First-principles data

Within r²SCAN+rVV10, Cs2PtAs2S6 (No. 147) is found to have a splitting of the top two valence bands of 0.45 eV. K4HgBi2 (No. 166) was studied in r²SCAN+rVV10, where its splitting of the top two valence bands equals 0.00 eV. Within r²SCAN+rVV10, Fr2RbH3 (No. 139) is found to have a splitting of the top two valence bands of 0.09 eV. CsV2AsO8 (No. 147) was studied in r²SCAN, where its splitting of the top two valence bands equals 0.00 eV.